| Compound | Symmetry | Method | Unit cell volume (hexagonal axes) [Å³] | Number of formula units Z | Volume per atom [Å³] |
|---|---|---|---|---|---|
| In3GaPSb3 | R3m | HSE | 746.5 | 3 | 31.10 |